crystal; symmetry; theory; remark; total spin moment per formula unit [μB]
tetragonal UAsS; P4/nmm; HISS; -; 2.74
LaSbS3; Pnma; r2SCAN meta-GGA; -; 0.00
monoclinic PrBO3; C2/c; HSE06 hybrid DFT; 4f moments left out; 0.00
tetragonal Fe2WV3; P4/mmm; GGA-PBEsol; -; 1.14
ThHf2N3; P-3m1; r2SCAN meta-GGA; -; 0.00
KYCd2Te4; P-3m1; r²SCAN+rVV10; -; 0.00
cubic VHf; Pm-3m; r2SCAN meta-GGA; another spin order may be lower; 2.93
cubic ReCs2Cl6; Fm-3m; r2SCAN meta-GGA; other calculations of this phase find no net moment; 3.00
Zr2Mn5AlB2; P4/mbm; r2SCAN meta-GGA; -; 9.35
triclinic Mo19YO59; P1; r²SCAN+U; the magnetic order is undecided; 1.00
inverse Heusler CoFe2Si; F-43m; B3LYP; in its own antiferromagnetic order; 0.00
monoclinic NbSe2Cl2; C2/m; vdW-DF-cx; -; 0.00
TiWMoCo5; Amm2; r2SCAN meta-GGA; another spin order may be lower; 3.70
monoclinic SnLiTe2; C2/c; r2SCAN meta-GGA; -; 0.00
rhombohedral VMnN2; R-3m; GGA-PBEsol; another spin order may be lower; 3.16
ZnRh2O4; Fd-3m; r²SCAN+rVV10; -; 0.00
tetragonal BeFe5B2; I4/mcm; r2SCAN meta-GGA; -; 11.31
cubic ZnLi2Ge; F-43m; r²SCAN+rVV10; -; 0.00
Mn3FePd4; P4/mmm; HSE06 hybrid DFT; not the ground state; 17.47
TiAlO3; R-3; HSE06 hybrid DFT; other calculations of this phase find no net moment; 1.0
tetragonal Al4Nb; I4/mmm; r2SCAN meta-GGA; -; 0.00
monoclinic PuBa2KO6; P21/c; r2SCAN meta-GGA; -; 1.0
orthorhombic Ga4Bi2O9; Pbam; HSE06 hybrid DFT; -; 0.00
monoclinic BeLiN; P21/c; HSE06 hybrid DFT; -; 0.00